## monoclinic Rb₈Rh₃O₈ in C2/m, monoclinic
r²SCAN+rVV10 results
volume of the unit cell (Z = 2): 874.8 Å³

## trigonal TiTaNb in P3m1, trigonal
MACE-MPA-0 (machine-learned potential) results
unit cell volume: 53.48 Å³
number of formula units Z: 1

## Pt in Fm-3m
WC results
conventional cell volume (4 atoms): 60.70 Å³

## tetragonal MgZnGaAl₂ in I4mm, tetragonal
DFT (r2SCAN) results
unit cell volume: 179.6 Å³
number of formula units Z: 2

## orthorhombic NaCa₁₄Ru(O₂)₁₆ in Imm2, orthorhombic
DFT (r2SCAN) results
cell volume (96 atoms): 1161 Å³

## rhombohedral WCo₃Ge₄ in R3, rhombohedral
DFT (r2SCAN) results
volume of the conventional unit cell (hexagonal axes): 320.9 Å³
number of atoms in the cell: 24
volume per atom: 13.37 Å³

## tetragonal AgAl in P4/nmm, tetragonal
GAM results
remark: doubtful: it relaxed to a cell whose proportions differ from the given one's by over 8%
unit cell volume (Z = 2): 67.49 Å³

## tetragonal CSe₂ in P4₂/mnm, tetragonal
HSE06+D3 results
cell volume (6 atoms): 214.0 Å³

## Pb2GeO4 in P42/mbc
r²SCAN+rVV10 results
volume of the unit cell: 430.1 Å³
number of atoms in the cell: 28

## 1T-TaS₂
r²SCAN+D3(BJ) results
unit cell volume (3 atoms): 58.04 Å³

## zinc-blende SiGe
GFN1-xTB (tight binding) results
unit-cell volume: 185.1 Å³
number of atoms in the cell: 8
volume per atom: 23.14 Å³

## rhombohedral CuRuAl₁₂ in R3̄, rhombohedral
DFT (r2SCAN) results
conventional cell volume (hexagonal axes): 632.7 Å³
number of atoms in the cell: 42

## rhombohedral Ca₂Pt₃Cu in R3̄m, rhombohedral
SevenNet-0 (machine-learned potential) results
cell volume V (hexagonal axes): 334.9 Å³
number of formula units Z: 3

## hexagonal CsCaCl₃ in P6₃/mmc, hexagonal
r²SCAN+rVV10 results
volume of the unit cell: 1252 Å³
number of formula units Z: 8

## SnGeSi6 in P-42m
GFN1-xTB (tight binding) results
unit-cell volume: 186.3 Å³
number of atoms in the cell: 8

## monoclinic Ca₂Ni₃O₈ in C2/m, monoclinic
DFT (PBEsol) results
unit cell volume: 285.6 Å³
number of atoms in the cell: 26
volume per atom: 10.98 Å³